First-principles data

Compound  Symmetry  System  Functional  Remark  Result
Rb2LiVCl6 (010)  No. 12  2 Cl termination above Rb2LiVCl2  r2SCAN+U  -  occupied surface-state level above the bulk VBM 0.19 eV; azimuthally averaged tensile surface stress 0.0 N/m
DyFe6GaGe5  P-6m2  double counting: fixed, bands: r2scan, kelvin: 600  r2SCAN+DMFT at 600 K with a fixed double counting, paramagnetic  4f levels left out; 4f moments left out  gap in the paramagnetic DMFT spectral function 0.0 eV; local magnetic moment at long times in dynamical mean-field theory 1.24 μ_B; instantaneous local moment from dynamical mean-field theory 2.067 μ_B
film of Fe(110) on PtCoO2(01−12)  -  -  r2SCAN+rVV10  -  W_sep 3.44 J m-2; min(W_sep, 2γ_metal) 3.44 J m-2; wetting angle θ 78 degrees; interfacial distance 1.62 Å
Cs3Tl3CuBr8  No. 12  -  HSE06  -  theoretical E_g 1.5 eV
Mn2FePtPd2  No. 99  -  MACE-MPA-0 (machine-learned potential)  not the ground state  softest optical mode frequency at q = 0 (negative if unstable) 72.47 cm-1
Ti2Ni2SnSb  No. 122  -  r2SCAN  metallic, and in good metals electrons carry most of the heat  K/G 1.87; longitudinal sound velocity 5.69 km/s; S-wave velocity V_S 3.18 km/s; average elastic wave velocity v_m 3.54 km/s; Debye temperature (Θ_D) 409 K; lower limit of lattice thermal conductivity 1.0 W m-1 K-1
Na2ZnGe  No. 63  valence-band holes  HSE06 with spin–orbit coupling  -  maximum power factor per unit relaxation time (PF/τ) at room temperature 2.2 ×10¹⁰ W/(m K² s); maximum power factor per unit relaxation time (PF/τ) at 600 K 10 ×10¹⁰ W/(m K² s); maximum power factor per unit relaxation time (PF/τ) at 900 K 25 ×10¹⁰ W/(m K² s)
TiTaC2  No. 123  at 300 kelvin  r2SCAN  -  percentage ratio of third-order to harmonic forces under classical thermal sampling 10; four-phonon share of heat-carrying phonon scattering in per cent 4; coherences' conductivity κ_C as a percentage of total lattice thermal conductivity 0.00
Ca3PtIn3Sn2  No. 189  -  r2SCAN  -  bulk modulus B_0 58 GPa
FrSr(BH4)3  No. 18  -  r2SCAN  -  Bader volume averaged over Fr sites 43.4 Å³; Bader volume averaged over Sr sites 18.0 Å³; Bader volume averaged over B sites 3.7 Å³; Bader volume averaged over H sites 10.5 Å³
cubic CaO(100)/cubic SnTe(100) interface  -  -  r2SCAN+rVV10  -  W_sep 0.523 J m-2; shortest film–substrate distance 2.13 Å; interface dipole potential -1.19 eV
MnPd4Pt4  I4/mmm  -  r2SCAN  -  Bader volume averaged over Mn sites 9.7 Å³; Bader volume averaged over Pd sites 14.6 Å³; Bader volume averaged over Pt sites 16.8 Å³